| Formula | Symmetry | Method | Result |
|---|---|---|---|
| GePb₃C₃Sn | Pm, monoclinic | PBEsol | volume of the unit cell 166.7 Å³; number of atoms in the cell 8 |
| SrLa₄Al₄TiO₁₅ | Cmmm, orthorhombic | r²SCAN | volume of the unit cell (Z = 2) 554.0 Å³ |
| CdZn4Se5 | R3m | HISS | volume of the unit cell (hexagonal axes, 30 atoms) 713.8 Å³; volume per atom 23.79 Å³ |
| Ca₃Pt₄Cd₈ | Fm3̄m, cubic | r²SCAN | volume of the unit cell 2486 Å³; number of formula units Z 8 |
| Ce₂O₂S | P3̄m1, trigonal | HSE06 | volume of the unit cell (5 atoms) 95.02 Å³ |
| Gd₁₀NiSb₅ | I422, tetragonal | PBE+U | volume of the unit cell (Z = 2) 892.2 Å³; volume per atom 27.88 Å³ |
| Cs₈Mo₃O₁₂(AsO₄) | P1, triclinic | r2SCAN+U | volume of the unit cell 647.4 Å³; number of formula units Z 1; volume per atom 23.12 Å³ |
| Zr3Ru2NiGa3 | P-62m | HISS | volume of the unit cell (Z = 1) 145.9 Å³; volume per atom 16.22 Å³ |
| YScTa2O8 | P2 | r²SCAN | volume of the unit cell (Z = 1) 146.8 Å³ |
| RbCd4As2P | R-3m | r2SCAN+rVV10 | volume of the unit cell (hexagonal axes) 625.4 Å³; number of atoms in the cell 24 |
| NbMoN₂ | P6̄m2, hexagonal | r²SCAN | volume of the unit cell 41.85 Å³; number of atoms in the cell 4; volume per atom 10.46 Å³ |
| CoOF | P2₁2₁2₁, orthorhombic | r2SCAN+U | volume of the unit cell 117.5 Å³; number of atoms in the cell 12 |
| InSbSeTe₂ | C2/m, monoclinic | BEEF-vdW | volume of the unit cell 654.2 Å³; number of formula units Z 4 |
| HfZrCo₂Ni₂Si₄ | C2/m, monoclinic | SevenNet-l3i5 (machine-learned potential) | volume of the unit cell 272.1 Å³; number of formula units Z 2 |
| CsCoHfS₃ | P2₁/m, monoclinic | r²SCAN | volume of the unit cell 294.5 Å³; number of atoms in the cell 12 |
| ScTiN₂ | P4/mmm, tetragonal | PET-OMat-S (machine-learned potential) | volume of the unit cell 41.92 Å³; number of formula units Z 1 |
| Na₂AgAs | Cmcm, orthorhombic | PBE | volume of the unit cell (Z = 4) 375.0 Å³; volume per atom 23.44 Å³ |
| GdBi₇In₈S₂₄ | Cm, monoclinic | r2SCAN+rVV10 | volume of the unit cell 1986 Å³; number of formula units Z 2 |
| LiSnTeI | Pmm2 | r2SCAN+rVV10 | volume of the unit cell (12 atoms) 362.6 Å³ |
| P4O6S4 | I-4c2 | r2SCAN+D4 | volume of the unit cell 1077 Å³; number of formula units Z 4 |
| Pt₄Pd₆LiCu | I4/mmm, tetragonal | r²SCAN | volume of the unit cell 346.2 Å³; number of atoms in the cell 24 |
| CsSbTe₃ | P2₁/c, monoclinic | r2SCAN+rVV10 | volume of the unit cell (Z = 4) 796.8 Å³ |
| SnSb2Te4 | R-3m | HSE06+D3 | volume of the unit cell (hexagonal axes, Z = 3) 638.6 Å³ |
| V₂W₃O₁₂ | Pbcn, orthorhombic | r²SCAN | volume of the unit cell 1137 Å³; number of atoms in the cell 68 |
| Hf6Co7Al16 | Fm-3m | PBE | volume of the unit cell 1721 Å³; number of atoms in the cell 116 |
| NaLu5Ti2O12 | P-1 | r2SCANh | volume of the unit cell 234.2 Å³; number of atoms in the cell 20; volume per atom 11.71 Å³ |
| Cs₂Pd₃Se₅ | Cm, monoclinic | HSEsol | volume of the unit cell (Z = 2) 616.2 Å³ |
| Ca₂Au₄Ga₃Bi | P4̄m2, tetragonal | r²SCAN | volume of the unit cell 220.5 Å³; number of formula units Z 1 |
| Cs₂EuCdSb₂ | Pmc2₁, orthorhombic | r2SCAN+rVV10 | volume of the unit cell 433.7 Å³; number of atoms in the cell 12; volume per atom 36.14 Å³ |
| NbV₂Mo₃ | C2/m, monoclinic | LDA | volume of the unit cell 175.7 Å³; number of atoms in the cell 12; volume per atom 14.64 Å³ |
| LiMgCdAlTe4 | I-4 | r2SCAN+rVV10 | volume of the unit cell (16 atoms) 505.6 Å³ |
| Na₄LiCe₃Se₈ | R3̄m, rhombohedral | r2SCAN+rVV10 | volume of the unit cell (hexagonal axes) 1234 Å³; number of formula units Z 3 |